Computed values

When FeCo2Pt5Ni2 (space group P2/m) is calculated with GGA-PBEsol, the conventional cell volume is 130.2 Å³ and the number of atoms in the cell is 10.

When InGa3Al2AsSb5 (space group P1, No. 1) is calculated with GGA-PBEsol, the cell volume is 343.4 Å³ and the number of formula units Z is 1.

When MoTaW2 (space group P4mm) is calculated with GGA-PBEsol, the volume of the conventional unit cell (Z = 1) is 64.00 Å³.

We ran r²SCAN on Ca4Ge2O (space group P21/m, No. 11) and found that its volume of the conventional unit cell (Z = 2) is 356.0 Å³.

When CaMgZn2Se4 (space group P1, No. 1) is calculated with HSE, the cell volume is 436.6 Å³, the number of formula units Z is 2 and the volume per atom is 27.28 Å³.

When HfV6Rh (space group P21/m, No. 11) is calculated with r²SCAN, the unit-cell volume (32 atoms) is 467.8 Å³ and the volume per atom is 14.62 Å³.

We ran r²SCAN on BaCo2NbN3 (space group Cc) and found that its unit-cell volume (Z = 4) is 409.9 Å³ and its volume per atom is 14.64 Å³.

We ran r²SCAN+U on CaMnGeO4 (space group Pnma) and found that its cell volume V is 377.2 Å³, its number of formula units Z is 4 and its volume per atom is 13.47 Å³.

We ran PET-OMAD-S (machine-learned potential) on Mg3SeTe2 (space group P3m1, No. 156) and found that its unit cell volume (6 atoms) is 184.8 Å³.

When Sc4SiS3 (space group I4/mmm) is calculated with r²SCAN, the cell volume (16 atoms) is 295.2 Å³.

When Be3ZnS2Se2 (space group I4/mmm, No. 139) is calculated with PET-OMAD-S (machine-learned potential), the volume of the conventional unit cell (16 atoms) is 231.4 Å³.

When Li3Fe3Te2O12 (space group P1, No. 1) is calculated with r²SCAN, the volume of the unit cell (Z = 1) is 209.0 Å³.

We ran r²SCAN on CaCu2S2 (space group P-3m1, No. 164) and found that its volume of the conventional unit cell is 85.55 Å³ and its number of atoms in the cell is 5.

We ran r²SCAN on antiperovskite Sc3InC (space group Pm-3m) and found that its volume of the unit cell (Z = 1) is 93.75 Å³.

We ran r²SCAN on Bi2Zr6O15 (space group Pc, No. 7) and found that its conventional cell volume (Z = 2) is 587.0 Å³.

When LiCo11O12 (space group C2/m) is calculated with r²SCAN+U, the volume of the conventional unit cell is 456.0 Å³, the number of atoms in the cell is 48 and the volume per atom is 9.500 Å³.

We ran optB88-vdW on SnZnSSe (space group P-6m2, No. 187) and found that its volume of the conventional unit cell (8 atoms) is 244.5 Å³ and its volume per atom is 30.56 Å³.

We ran r²SCAN on V6W5Ir (space group Immm, No. 71) and found that its volume of the conventional unit cell (24 atoms) is 342.2 Å³ and its volume per atom is 14.26 Å³.

When AgCuAl2 (space group P4/mmm) is calculated with GGA-PBE, the unit cell volume (Z = 1) is 61.25 Å³.

We ran r²SCAN+D3(BJ) on Sn2TaSe4Te2 (space group P3m1, No. 156) and found that its unit cell volume is 240.5 Å³ and its number of formula units Z is 1.

When In(HF2)F2 (space group C2/c, No. 15) is calculated with r²SCAN+rVV10, the unit cell volume (Z = 4) is 277.7 Å³.

We ran r²SCAN on Sc2Mn3Si5 (space group Ibam) and found that its unit cell volume (40 atoms) is 570.4 Å³.

We ran LAK on Cs2Sb2SSe3 (space group P1) and found that its unit cell volume is 326.3 Å³ and its number of formula units Z is 1.

When Hf5Te4 (space group I4/m, No. 87) is calculated with r²SCAN, the cell volume V (18 atoms) is 434.0 Å³.

We ran r²SCAN+rVV10 on Sr2CuO2Br (space group R-3m, No. 166) and found that its conventional cell volume (hexagonal axes) is 394.7 Å³, its number of atoms in the cell is 18 and its volume per atom is 21.93 Å³.

When KRb3H4Po4 (space group Imm2, No. 44) is calculated with HSE, the cell volume is 822.7 Å³ and the number of atoms in the cell is 24.

We ran r²SCAN on TaO (space group P4/nmm) and found that its unit cell volume (Z = 2) is 45.78 Å³.

We ran HSE on kesterite Ag2ZnGeS4 (space group I-4) and found that its cell volume V is 348.6 Å³ and its number of formula units Z is 2.

We ran PET-OMAD-S (machine-learned potential) on Zr3RuN4 (space group P-6m2, No. 187) and found that its unit cell volume is 89.44 Å³ and its number of atoms in the cell is 8.

When YAc3O6 (space group R-3, No. 148) is calculated with r²SCAN, the cell volume V (hexagonal axes) is 1144 Å³ and the number of formula units Z is 6.

We ran GGA-PBEsol on In5P4Sb (space group Imm2) and found that its volume of the conventional unit cell is 540.6 Å³ and its number of atoms in the cell is 20.

We ran r²SCAN on SrAs2O6 (space group P-31m, No. 162) and found that its unit cell volume is 112.2 Å³, its number of atoms in the cell is 9 and its volume per atom is 12.47 Å³.